Simulation summary

Q: What does PET-OMat-S+D3(BJ) (machine-learned potential) give for a two-dimensional crystal of triclinic ordered ReS0.5SeTe0.5 [P-1] (1L nanosheet)?
A: The cleavage energy is 0.50 J/m².